Computed values

Nb2MoPb5Te2 in P4/mmm | r2SCAN+rVV10 | total magnetic moment per formula unit 0.00 μB
C40 TaSi2 | optB86b-vdW | magnetic moment per formula unit 0.00 μB
FeCo2Ni in P4/mmm | LDA | net magnetic moment 5.69 μB per formula unit
MgMnMo2N4 in P2/c | r2SCAN | net magnetic moment 0.00 μB per formula unit
Na3Bi2(PO4)3 in P6_3/m | HSEsol | net moment per formula unit 0.00 μB
V4O9 in Pnma | HSE06 (remark: doubtful: the cell isn't fully relaxed) | total spin moment per formula unit 2.00 μB
NbCuSiH in P4/nmm | r2SCAN | magnetic moment per formula unit 0.00 μB
BaCu2P4 in Fddd | r2SCAN+rVV10 | total magnetic moment per formula unit 0.00 μB
Ni4CuGa in C2/m | r2SCAN | total spin moment 0.00 μB/formula unit
PuGa6 in P4/nbm | r2SCAN | net moment 0.00 μB/formula unit
MnCoAl in P4/nmm | HSE12 (remark: doubtful: it relaxed to a cell whose proportions differ from the given one's by over 8%; another spin order may be lower) | magnetic moment per formula unit 5.90 μB
Heusler Pd2MnSn | SCAN | total magnetic moment per formula unit 4.37 μB